{"formula": "InNbTi", "sg": "I4mm", "xc": "PET-OMat-S (machine-learned potential)", "remark": "doubtful: the cell is unstable against strain in DFT", "elastic constant C11 [GPa]": 125.3, "elastic constant C12 [GPa]": 138.9, "elastic constant C13 [GPa]": 88.48, "elastic constant C33 [GPa]": 149.5, "elastic constant C44 [GPa]": 70.83}
{"formula": "RuHf4N4", "sg": "I4/m", "xc": "MACE-MPA-0 (machine-learned potential)", "elastic constant C11 [GPa]": 187.6, "elastic constant C12 [GPa]": 180.3, "elastic constant C13 [GPa]": 92.30, "elastic constant C33 [GPa]": 399.3, "elastic constant C44 [GPa]": 89.73}
{"formula": "Sc3BiO", "sg": "Pm-3m", "xc": "vdW-DF2", "remark": "doubtful: the cell is unstable against strain in DFT", "elastic constant C11 [GPa]": 67.22, "elastic constant C12 [GPa]": 87.45, "elastic constant C44 [GPa]": 6.68}
{"formula": "FeV2O4", "sg": "Fd-3m", "xc": "HSE", "remark": "in the listed cell's axes, as a mean over any domains of the calculated I4_1/amd structure", "elastic constant C11 [GPa]": 240, "elastic constant C12 [GPa]": 160, "elastic constant C13 [GPa]": 160, "elastic constant C33 [GPa]": 240, "elastic constant C44 [GPa]": 85.8, "elastic constant C66 [GPa]": 85.8}